GGA-PBE gives Mn2Hf3Ta2O13 [C2/m] a conventional cell volume (40 atoms) of 554.4 Å³. r2SCAN+D3 predicts that orthorhombic NbNi3 [Pmmn, No. 59] has a cell volume of 94.88 Å³ and a number of atoms in the cell of 8. r²SCAN gives CoAlF5 [Immm] a cell volume V of 161.0 Å³ and a number of formula units Z of 2. SevenNet-0 (machine-learned potential) gives AgCu7 [P4/mmm] a unit cell volume of 100.8 Å³ and a number of atoms in the cell of 8. HSEsol predicts that trigonal Ga2Se4Zr [P3m1, No. 156] has a unit-cell volume (Z = 1) of 178.7 Å³. DFT-LDA gives orthorhombic Ba2InSe5Sm [Cmc2_1, No. 36] a volume of the unit cell (Z = 4) of 1016 Å³. r²SCAN gives orthorhombic B2CN [Amm2, No. 38] a cell volume of 82.64 Å³ and a number of formula units Z of 2. r²SCAN predicts that tetragonal B2N4PSb3 [I-4m2, No. 119] has a unit cell volume of 274.7 Å³, a number of formula units Z of 2 and a volume per atom of 13.74 Å³. rev-vdW-DF2 gives Sn2Ta2TiSe10 [P3m1] a volume of the unit cell of 353.5 Å³ and a number of atoms in the cell of 15. GGA-PBEsol predicts that rhombohedral Al3N7Sc3Y [R3m, No. 160] has a volume of the conventional unit cell (hexagonal axes, 42 atoms) of 436.4 Å³. r2SCAN+D3(BJ)-ATM predicts that K3Ta2AsO9 [P-3m1] has a unit cell volume of 175.9 Å³, a number of atoms in the cell of 15 and a volume per atom of 11.73 Å³. SevenNet-0 (machine-learned potential) gives rhombohedral FeLiO6PbSn [R3, No. 146] a volume of the unit cell (hexagonal axes) of 364.3 Å³ and a number of atoms in the cell of 30. HSE gives trigonal Ag3Al2GaS6 [P31m, No. 157] a unit cell volume (Z = 1) of 222.3 Å³ and a volume per atom of 18.53 Å³. r²SCAN gives orthorhombic cobalt monoboride [Pnma, No. 62] a unit cell volume (Z = 4) of 60.50 Å³. GGA-PBE predicts that CdHgTe2 [P-4m2] has a conventional cell volume of 148.4 Å³ and a number of atoms in the cell of 4. HISS gives Co2NiCu3Sn6 [R-3] a unit cell volume (hexagonal axes) of 626.7 Å³, a number of atoms in the cell of 36 and a volume per atom of 17.41 Å³. rev-vdW-DF2 gives trigonal tin monocarbide [P3m1, No. 156] a unit-cell volume of 100.3 Å³ and a number of formula units Z of 3. rVV10 gives GeSe [P-1] a volume of the conventional unit cell of 114.1 Å³, a number of formula units Z of 2 and a volume per atom of 28.53 Å³. GGA-PBEsol predicts that tetragonal Al2Ru [I4/mmm, No. 139] (remark: doubtful: it relaxed to a cell whose proportions differ from the given one's by over 8%) has a conventional cell volume (6 atoms) of 82.07 Å³. r²SCAN gives MgMnGe [P4/nmm] a volume of the conventional unit cell of 105.2 Å³ and a number of formula units Z of 2. r²SCAN gives orthorhombic AsCdK [Pnma, No. 62] a unit cell volume of 310.3 Å³, a number of formula units Z of 4 and a volume per atom of 25.86 Å³. r2SCAN+rVV10 predicts that orthorhombic Cs2PdSe4W [Fddd, No. 70] has a conventional cell volume of 2063 Å³ and a number of formula units Z of 8. DFT-LDA predicts that trigonal Al5As2GaN4 [P31m, No. 157] has a unit-cell volume (12 atoms) of 164.9 Å³ and a volume per atom of 13.75 Å³. PW91 gives MgCdInGa3O8 [R3m] a cell volume V (hexagonal axes) of 511.2 Å³, a number of atoms in the cell of 42 and a volume per atom of 12.17 Å³. GGA-PBEsol predicts that rhombohedral AgCoCu3 [R3m, No. 160] has a unit-cell volume (hexagonal axes, 15 atoms) of 185.4 Å³. PET-MAD-S 1.6 (machine-learned potential) gives tetragonal AuBaSnZn2 [I4mm, No. 107] a cell volume V (Z = 2) of 243.0 Å³ and a volume per atom of 24.30 Å³. DFT-LDA gives rhombohedral GeSb2Se4 [R3m, No. 160] a cell volume V (hexagonal axes) of 509.9 Å³ and a number of atoms in the cell of 21. r2SCAN+rVV10 predicts that trigonal BaO2Rb2 [P-3m1, No. 164] has a volume of the conventional unit cell (5 atoms) of 121.0 Å³. GGA-PBEsol gives monoclinic CsIn2KO2 [Cm, No. 8] a unit-cell volume of 299.0 Å³, a number of formula units Z of 2 and a volume per atom of 24.92 Å³. r2SCAN+D3(BJ) gives hexagonal Rn [P6_3/mmc, No. 194] a volume of the unit cell (2 atoms) of 132.4 Å³ and a volume per atom of 66.18 Å³. PET-OMAD-S (machine-learned potential) gives RhPt [P4/mmm] a conventional cell volume (Z = 1) of 28.38 Å³. GGA-PBEsol gives Ti2FeIr2PdZn2 [P-4m2] a unit cell volume of 108.0 Å³ and a number of formula units Z of 1.